First-principles data

Calculations on RhMg₁₆La₂ (No. 160) with r2SCAN yield a ρλ along the worst axis of 33.0 ×10⁻¹⁶ Ω m².
With r²SCAN+rVV10, we obtain for Fdd2 Y3Ge5(011) on Fd-3m ZnAl2O4(100) a shortest distance across the interface of 2.01 Å.
Calculations on NiLaO₃ (No. 167) with r²SCAN+U yield a magnetic moment per atom of 0.2 μB per atom.
With r2SCAN, we obtain for AlPt₅Zr (No. 123) an interband imaginary permittivity ε″ at 0.5 eV of 3.8, an interband imaginary permittivity ε″ at 0.75 eV of 11, an interband imaginary permittivity ε″ at 1 eV of 13, an interband imaginary permittivity ε″ at 1.25 eV of 15, an interband imaginary permittivity ε″ at 1.5 eV of 18 and an interband imaginary permittivity ε″ at 2 eV of 43.